Ge2TeSe (space group R3m, #160) by PET-OMat-S (machine-learned potential) → cell volume V (hexagonal axes) 626.7 Å³, number of formula units Z 6
Cr2TaBC (space group Pmc2_1, #26) by DFT-PBEsol → unit cell volume 100.1 Å³, number of atoms in the cell 10, volume per atom 10.01 Å³
Bi2Se3 (bismuth selenide) (space group Pnma, #62) by PET-OMat-S (machine-learned potential) → cell volume V (20 atoms) 606.0 Å³, volume per atom 30.30 Å³
In4CdPd (space group P4/mmm, #123) by DFT-r2SCAN → unit cell volume (Z = 1) 146.1 Å³, volume per atom 24.36 Å³
RhLaSiN (space group P4/nmm, #129) by DFT-r2SCAN → cell volume (Z = 2) 131.5 Å³
NH4In2I3 (space group Cmm2, #35) by rev-vdW-DF2 → unit cell volume 450.8 Å³, number of atoms in the cell 20, volume per atom 22.54 Å³
Cs2GeCl5Br (space group I4mm, #107) by MACE-MPA-0 (machine-learned potential) → unit-cell volume (18 atoms) 622.9 Å³, volume per atom 34.61 Å³
AlNaCs2Cl6 (space group Fm-3m, #225) by r2SCAN+rVV10 → unit cell volume 1057 Å³, number of formula units Z 4
ZrScN (space group P-6m2, #187) by DFT (LDA) → unit cell volume 90.56 Å³, number of atoms in the cell 6
NiAs-type molybdenum mononitride by DFT-r2SCAN → unit cell volume 40.02 Å³, number of formula units Z 2
GaAc5Te8 (space group I-4, #82) by r2SCAN+rVV10 → unit-cell volume (Z = 2) 981.7 Å³
moissanite-6H (silicon carbide) by non-SCC DFTB (tight binding) → conventional cell volume 126.5 Å³, number of atoms in the cell 12, volume per atom 10.54 Å³